At the r²SCAN+rVV10 level, Ag₂Pb₂US₆ in No. 12 shows a calculated smallest direct band-gap energy Eg,dir of 0.67 eV and a calculated fundamental gap including spin–orbit effects of 0.50 eV.
At the DFT-r2SCAN level, TaCoNiGa in No. 216 shows a Co-projected spin moment magnitude from a calculation with spin-orbit coupling of 1.34 μB.